Computed values

FeRh4ZnPb2 in P4/mmm was studied in r2SCAN (remark: another spin order may be lower), where its net magnetisation per formula unit equals 4.10 Bohr magnetons. HMn2O6Y in P21, No. 4 was studied in r²SCAN+rVV10, where its net magnetic moment equals 0.00 μB per formula unit. Bi2HfNb in P21/m, No. 11 was studied in r²SCAN+D4, where its total magnetic moment equals 0.00 μB/formula unit. Within rMS-RPBEl, NpPd2Si2 in I4/mmm (remark: not the ground state) is found to have a net magnetic moment of 3.74 μB/formula unit. Within optB86b-vdW, As2Hg in P63/mmc, No. 194 is found to have a total magnetic moment of 0.00 μB per formula unit. Ga2MgTb2 in P4/mbm, No. 127 was studied in r2SCAN (remark: 4f moments left out), where its total magnetic moment equals 0.00 μB/formula unit. Co5Hf in F-43m, No. 216 was studied in r2SCAN, where its net magnetic moment equals 7.77 μB/formula unit. Within HSE06, Sr2MgUO6 in P21/c is found to have a total spin moment of 0.00 μB per formula unit. quaternary Heusler CoFeMnSi was studied in r2SCAN, where its net magnetic moment equals 4.00 μB/formula unit. AgBrCsRbTe in Cmc21, No. 36 was studied in r²SCAN+rVV10, where its net moment per formula unit equals 0.00 μB. Cu15TaNb4S20 in P-4 was studied in r2SCAN, where its magnetic moment per formula unit equals 0.00 μB. Co2Hf2InIr2Pb in P-4m2, No. 115 was studied in TPSS (remark: another spin order may be lower), where its magnetic moment per formula unit equals 3.01 μB. P2PoRa2S5 in P1, No. 1 was studied in r²SCAN+D4, where its total spin moment equals 0.00 μB per formula unit. Within r²SCANh, B12H9Mg in P-3m1, No. 164 is found to have a magnetic moment of 0.00 μB/formula unit. Within LDA, Sc2(SCN)4S in C2/m is found to have a magnetic moment per formula unit of 0.00 μB. Within PBE+U, CsF6RbV in Cmcm, No. 63 (remark: another spin order may be lower) is found to have a total magnetic moment of 1.00 μB/formula unit.